DFT results

Calculations on C13H16Ru (P-1, No. 2) with r2SCAN+D3(BJ) yield a calculated band gap of 3.40 eV.

With r²SCAN, we obtain for Ca2RhO4 (I4/mmm, No. 139) a calculated band gap of 0.00 eV.